First-principles data

HoFe6Ga6 in #71 / r2SCAN / density of electronic states at εF: 0.40 per eV per atom
NbPtAu in #63 / r2SCAN / density of electronic states at εF: 0.60 per eV per atom